r2SCAN meta-GGA predicts that TlI-type AgCl (Cmcm) has a volume of the conventional unit cell (Z = 4) of 163.3 Å³ and a volume per atom of 20.41 Å³.

CHGNet 0.3.0 (machine-learned potential) gives cubic Laves phase YCo<sub>2</sub> (Fd-3m) a unit cell volume (Z = 8) of 367.2 Å³.

r2SCAN meta-GGA gives Rb<sub>3</sub>AgI<sub>4</sub> (Cmmm) a conventional cell volume (16 atoms) of 728.8 Å³ and a volume per atom of 45.55 Å³.

r2SCAN meta-GGA gives PdPtBe (P4/mmm) a volume of the conventional unit cell of 150.6 Å³ and a number of formula units Z of 4.

r2SCAN+rVV10 gives SnGe<sub>3</sub>O<sub>8</sub> (Cmmm) a cell volume of 240.2 Å³ and a number of formula units Z of 2.

OFR2 gives A-type Lu2O3 (P-3m1) a cell volume (5 atoms) of 62.65 Å³ and a volume per atom of 12.53 Å³.

DFT (PBEsol) predicts that GdC2 (I4/mmm) (remark: not the ground state) has a conventional cell volume (6 atoms) of 83.76 Å³.

BLYP gives cubic BaZrO<sub>3</sub> (Pm-3m) a volume of the unit cell of 78.41 Å³ and a number of atoms in the cell of 5.